Compound & Space group & Method & Remark & Result \\
\hline
Rb2As3 & Fmmm & r2SCAN+SOC & The undoped crystal's own electrons and holes change the coefficient by 10 μV/K or more up to 10¹⁸ per cm³ at 600 K and up to 10¹⁹ at 900 K, and the second set's often at heavier doping and lower temperature too. Those values hang on the gap, and on giving electrons and holes the same relaxation time. r2SCAN usually makes a gap too narrow. HSE06 gives these bands a gap of 0.93 eV & Seebeck coefficient at zero doping and 600 K with 1/τ(E) ∝ DOS(E) 385 uV/K; Seebeck coefficient at zero doping and 900 K with 1/τ(E) ∝ DOS(E) 294 uV/K \\
BaYAgSe3 & Cmcm & r2SCAN+SOC & - & Seebeck coefficient at zero doping and 900 K with 1/τ(E) ∝ DOS(E) -231 uV/K \\
hexagonal Na3Sb & P63/mmc & r2SCAN+SOC & The undoped crystal's own electrons and holes change the coefficient by 10 μV/K or more up to 10¹⁸ per cm³ at 900 K, and the second set's often at heavier doping and lower temperature too. Those values hang on the gap, and on giving electrons and holes the same relaxation time. r2SCAN usually makes a gap too narrow. HSE06 gives these bands a gap of 0.85 eV & Seebeck coefficient at zero doping and 600 K with 1/τ(E) ∝ DOS(E) -708 uV/K; Seebeck coefficient at zero doping and 900 K with 1/τ(E) ∝ DOS(E) -462 uV/K \\
tetragonal Mg$_{2}$CoH$_{5}$ & - & HSE06+SOC & - & Seebeck coefficient at zero doping and 900 K with 1/τ(E) ∝ DOS(E) -527 uV/K \\